Calculated properties

Compound	Symmetry	System	Method	Remark	Result
TaFe4Sn	F-43m	-	r2SCAN meta-GGA	-	reflection dip wavelength λ_dip 410 nm; reflectivity at the dip wavelength 51 %
Ba2MnSe3	Pnma	-	r²SCAN+rVV10	without LO-TO splitting	highest optical phonon frequency at Γ 235 cm⁻¹
RhPTe	P2_13	at 600 K	r2SCAN meta-GGA	-	cubic-to-harmonic force ratio in percent at classical thermal displacements 17; percentage share of four-phonon interactions in the scattering of heat-conducting phonons 4; percentage of lattice thermal conductivity from wave-like tunnelling 1
Rb2Ag2BaCl6	C2/m	-	r²SCAN+rVV10	-	3p-projected electron count per Cl site in the occupied bands 5.7; centroid of the occupied Cl 3p PDOS (E_VBM = 0) -1.98 eV
Ba8Ti3Nb4O24	P3m1	-	HSE06 hybrid DFT	-	calculated VBM–CBM gap 3.6 eV
Ba3Pd4As4	C2/m	-	r2SCAN meta-GGA	-	Drude plasma energy ħΩ_p 2.92 eV; rms electron group velocity at EF 4.00 ×10⁵ m/s; figure of merit ρ0λ 24.4 ×10⁻¹⁶ Ω m²; lowest free-carrier plasma energy 2.12 eV; max. plasma freq. 3.56 eV; ρλ along the most favorable axis 17.7 ×10⁻¹⁶ Ω m²
AgNiF5	C2/c	-	r²SCAN+U	-	electron effective mass along the b axis 2.5 m_e; electron effective mass at 13° from the a axis 6.1 m_e
Zr6RhZn5	Immm	-	r2SCAN meta-GGA	-	average Bader volume of Zr 16.2 Å³; average Bader volume of Rh 24.6 Å³; average Bader volume of Zn 19.5 Å³
YMnC2	Cmcm	-	r2SCAN meta-GGA	-	logarithmic derivative of the magnetic moment with respect to volume 0.99; modulus of hydrostatic compression 169 GPa
Ba3CrO5	I4/mcm	-	r²SCAN+U	-	antiferromagnetic ordering temperature 6.1 K; mean-field critical temperature 7.8 K; Curie–Weiss temperature -2.3 K; spin wave (SW) bandwidth WSW 2.7 meV; max. magnon speed 1.2 km s⁻¹; min. magnon speed 0.71 km s⁻¹
YTaRu2	P4/mmm	-	r2SCAN meta-GGA	-	shear modulus G 77.0 GPa; Young modulus 201 GPa; Poisson's ratio 0.31; mass per unit volume 11.1 g/cm³; modulus of hydrostatic compression 174 GPa; universal anisotropy factor AU 0.30
bixbyite yttria	-	Si_Y–Al_Y complex	HSE06 hybrid DFT	some electrons of Al_Y–Si_Y(-2) may be the host's own; shallow levels aren't counted	minimum stable charge -2 e